Computed values

tetragonal Sr16CuCr7Sb8O48 [I4/m] was studied in r2SCAN+U (remark: the magnetic order is undecided), where its magnetic moment equals 19.00 μB/formula unit.

Within r²SCAN, L10 CoNi [P4/mmm] is found to have a magnetic moment of 2.6 μB/formula unit.